HSE06 + SOC gives electrons in SrYSi4N7 [P63mc] a peak thermoelectric power factor per relaxation time at 300 K of 6.2 ×10¹⁰ W/(m K² s), a peak thermoelectric power factor per relaxation time at 600 K of 20 ×10¹⁰ W/(m K² s) and a peak thermoelectric power factor per relaxation time at 900 K of 39 ×10¹⁰ W/(m K² s).
HSE06 + SOC gives CB electrons in BaAgAs [P6$_3$/mmc, no. 194] a max. power factor/τ (Seebeck magnitude ≥ 100 μV/K, T = 300 K) of 19 ×10¹⁰ W/(m K² s).
HSE06 + SOC predicts that hole-type charge carriers in CaSnF$_6$ [R-3, no. 148] (remark: The holes are so heavy that they may hop rather than move in bands, which the calculation assumes) has a peak thermoelectric power factor per relaxation time at 300 K of 12 ×10¹⁰ W/(m K² s), a peak thermoelectric power factor per relaxation time at 600 K of 14 ×10¹⁰ W/(m K² s) and a peak thermoelectric power factor per relaxation time at 900 K of 13 ×10¹⁰ W/(m K² s).
HSE06 + SOC predicts that CB electrons in Sr$_3$ZnPtO$_6$ [R-3c, no. 167] has a peak thermoelectric power factor per relaxation time at 300 K of 14 ×10¹⁰ W/(m K² s), a peak thermoelectric power factor per relaxation time at 600 K of 22 ×10¹⁰ W/(m K² s) and a peak thermoelectric power factor per relaxation time at 900 K of 25 ×10¹⁰ W/(m K² s).
HSE06 + SOC gives CB electrons in BaSi$_6$ON$_8$ [Imm2, no. 44] a peak thermoelectric power factor per relaxation time at 300 K of 19 ×10¹⁰ W/(m K² s), a peak thermoelectric power factor per relaxation time at 600 K of 40 ×10¹⁰ W/(m K² s) and a peak thermoelectric power factor per relaxation time at 900 K of 51 ×10¹⁰ W/(m K² s).
r²SCAN + SOC gives CB electrons in ZnBeS$_2$ [I-42d, no. 122] a peak thermoelectric power factor per relaxation time at 300 K of 7.2 ×10¹⁰ W/(m K² s), a peak thermoelectric power factor per relaxation time at 600 K of 24 ×10¹⁰ W/(m K² s) and a peak thermoelectric power factor per relaxation time at 900 K of 44 ×10¹⁰ W/(m K² s).
HSE06 + SOC predicts that CB electrons in cubic double perovskite lead magnesium tungstate has a peak thermoelectric power factor per relaxation time at 300 K of 20 ×10¹⁰ W/(m K² s), a peak thermoelectric power factor per relaxation time at 600 K of 62 ×10¹⁰ W/(m K² s) and a peak thermoelectric power factor per relaxation time at 900 K of 99 ×10¹⁰ W/(m K² s).
r²SCAN + SOC gives holes in TeSe2 [P-3m1] (remark: The undoped crystal's own electrons and holes change the coefficient by 10 μV/K or more up to 10¹⁹ per cm³ at 300 K, up to 10²⁰ at 600 K and up to 10²⁰ at 900 K, and the second set's often at heavier doping and lower temperature too. Those values hang on the gap, and on giving electrons and holes the same relaxation time. r2SCAN usually makes a gap too narrow. HSE06 gives these bands a gap of 0.15 eV) a peak thermoelectric power factor per relaxation time at 300 K of 32 ×10¹⁰ W/(m K² s), a peak thermoelectric power factor per relaxation time at 600 K of 110 ×10¹⁰ W/(m K² s) and a peak thermoelectric power factor per relaxation time at 900 K of 160 ×10¹⁰ W/(m K² s).